First-principles data

Within r2SCAN meta-GGA, NaYAs2O7 (C2) is found to have a distance to the convex hull of 18 meV per atom, an E_coh of 4.96 eV per atom and a density of 3.92 g/cm3.